First-principles data

According to GGA-PBEsol, Pd<sub>4</sub>Ga (Cmmm) has a cell volume (10 atoms) of 154.8 Å³ and a volume per atom of 15.48 Å³.
At the MACE-MPA-0 (machine-learned potential) level, ZrV<sub>2</sub>Si<sub>6</sub> (C222) shows a cell volume of 250.1 Å³ and a number of formula units Z of 2.
At the r²SCANh level, Ag2TeO3 (P21/c) shows a cell volume (24 atoms) of 367.4 Å³.
At the GGA-PBEsol level, Cd<sub>4</sub>PbTe<sub>5</sub> (R-3m) shows a cell volume (hexagonal axes) of 843.7 Å³ and a number of formula units Z of 3.
According to PET-OMat-S (machine-learned potential), dichromium nitride (P4<sub>2</sub>/mnm) has a cell volume of 59.08 Å³ and a number of atoms in the cell of 6.
At the SevenNet-l3i5 (machine-learned potential) level, Au<sub>9</sub>In<sub>3</sub>BiSb<sub>2</sub> (R3) shows a cell volume (hexagonal axes) of 1040 Å³ and a number of atoms in the cell of 45.
According to LDA, In2B2N3As (P-6m2) has a cell volume (Z = 1) of 102.8 Å³.
At the r²SCAN level, WV<sub>4</sub>C<sub>5</sub> (P3m1) shows a cell volume of 105.4 Å³ and a number of atoms in the cell of 10.
According to r²SCAN, neodymium nitride (Fm-3m) has a cell volume (8 atoms) of 137.4 Å³.
According to PBE+D3(BJ), VW<sub>2</sub>NbS<sub>8</sub> (Pmm2) has a cell volume (12 atoms) of 210.0 Å³.
At the GGA-PBEsol level, VRh (Pm-3m) shows a cell volume (Z = 1) of 27.10 Å³.
According to r²SCAN, magnesium tantalate (P321) has a cell volume of 297.0 Å³ and a number of atoms in the cell of 27.
At the r²SCAN level, YAl<sub>3</sub>Ge<sub>3</sub> (R-3) shows a cell volume (hexagonal axes, 42 atoms) of 919.4 Å³.
At the GGA-PBEsol level, ThCr2Si2-type BaRu<sub>2</sub>As<sub>2</sub> (I4/mmm) shows a cell volume of 207.1 Å³ and a number of formula units Z of 2.
At the rigid-ion Morse (force field) level, ZrSnO<sub>4</sub> (C2/c) shows a cell volume of 284.0 Å³ and a number of atoms in the cell of 24.
According to PET-OMAD-S (machine-learned potential), SrAgP (P63/mmc) has a cell volume of 135.0 Å³ and a number of formula units Z of 2.
At the GGA-PBE level, TiTaSiGe (Pmmn) shows a cell volume (8 atoms) of 127.5 Å³.
At the GGA-PBEsol level, Y<sub>2</sub>TeSe<sub>3</sub> (P-4m2) shows a cell volume of 141.9 Å³ and a number of atoms in the cell of 6.
At the GFN1-xTB (tight binding) level, Ag2TeI4 (I4/m) shows a cell volume (14 atoms) of 493.7 Å³.
At the PET-MAD-S 1.6 (machine-learned potential) level, Mg<sub>2</sub>Y<sub>2</sub>Au<sub>2</sub>AgZn (P-4m2) shows a cell volume (8 atoms) of 164.9 Å³.
According to MACE-MPA-0 (machine-learned potential), TaMo<sub>3</sub>N<sub>4</sub> (P-3m1) has a cell volume of 81.63 Å³ and a number of atoms in the cell of 8.
At the PET-MAD-S 1.6 (machine-learned potential) level, cotunnite-type calcium hydride shows a cell volume (Z = 4) of 141.5 Å³.
At the MACE-MPA-0 (machine-learned potential) level, NbRuIrMo (Pmmm) shows a cell volume (4 atoms) of 62.72 Å³ and a volume per atom of 15.68 Å³.
According to GGA-PBEsol, NaAlSiO4 (C2) has a cell volume of 565.9 Å³, a number of formula units Z of 6 and a volume per atom of 13.47 Å³.
According to LDA, A15 V3Ge (Pm-3n) has a cell volume of 101.4 Å³ and a number of atoms in the cell of 8.
At the PW91 level, monoclinic Lu2O3 (C2/m) shows a cell volume (30 atoms) of 396.3 Å³ and a volume per atom of 13.21 Å³.
At the r²SCAN level, LaZn<sub>2</sub> (Imma) shows a cell volume (12 atoms) of 265.4 Å³.
According to r²SCAN+rVV10, YIrC (P4/mmm) has a cell volume of 49.41 Å³ and a number of formula units Z of 1.
At the r²SCAN level, MgNb<sub>2</sub>N<sub>4</sub> (Cmcm) shows a cell volume (Z = 4) of 312.2 Å³.
At the r²SCAN level, Hf<sub>4</sub>MnBi<sub>2</sub> (I4/mcm) shows a cell volume (28 atoms) of 644.3 Å³.
At the WC level, TaNb2Si4Ge2 (P1) shows a cell volume (Z = 1) of 134.5 Å³.
At the r²SCAN level, TlBeInF<sub>4</sub> (P2<sub>1</sub>/m) shows a cell volume (14 atoms) of 233.2 Å³.